Computed values

| Formula | Symmetry | Method | net spin moment with SOC [μB per formula unit] |
|---|---|---|---|
| Ni$_{8}$PtB$_{2}$ | C2/m | DFT-r2SCAN | 0.00 |
| Sc$_{3}$C$_{2}$Sb | P6$_{3}$/mmc | DFT-r2SCAN | 0.10 |
| Ba6IrSb2 | P21/c | r²SCAN+rVV10 | 0.96 |
| CdCr$_{2}$PaO$_{8}$ | I$\bar{4}$m2 | r²SCAN+U | 2.99 |
| NbWNi$_{14}$ | P4/mmm | DFT-r2SCAN | 3.88 |
| Y$_{4}$CuBi | P2$_{1}$/m | DFT-r2SCAN | 1.68 |
| Sc$_{5}$Pt | C2/m | DFT-r2SCAN | 1.17 |
| Ca$_{5}$Ga$_{2}$Sb | I4/mcm | DFT-r2SCAN | 1.94 |
| Ti5NbPt6 | Cmmm | DFT-r2SCAN | 2.20 |
| YV$_{6}$Sn$_{4}$Ge$_{2}$ | P6/mmm | DFT-r2SCAN | 1.05 |
| Ba$_{8}$RhPt$_{2}$Zn | P2/m | DFT-r2SCAN | 0.06 |
| Ba$_{4}$MgU$_{3}$O$_{12}$ | C2/m | r²SCAN+U | 3.77 |
| Ba5Ti4TaO15 | Cmmm | r²SCAN+U | 0.96 |
| Ba$_{2}$LaIr | R3m | DFT-r2SCAN | 0.17 |
| Ba$_{6}$In$_{2}$Sn | Immm | DFT-r2SCAN | 0.48 |
| Sr$_{3}$AtO$_{7}$ | Cm | DFT-r2SCAN | 1.00 |